crystal; space group; method; result
NbPt₆Zn; P4/mmm; r2SCAN meta-GGA; "imaginary part of the dielectric constant due to interband transitions at 3 eV 25; imaginary part of the dielectric constant due to interband transitions at 5 eV 7.2"
BaCaPtAl; R3m; r2SCAN+rVV10; "imaginary part of the dielectric constant due to interband transitions at 0.5 eV 59; imaginary part of the dielectric constant due to interband transitions at 0.75 eV 43; imaginary part of the dielectric constant due to interband transitions at 1 eV 23; imaginary part of the dielectric constant due to interband transitions at 1.25 eV 21; imaginary part of the dielectric constant due to interband transitions at 1.5 eV 16; imaginary part of the dielectric constant due to interband transitions at 2 eV 8.2"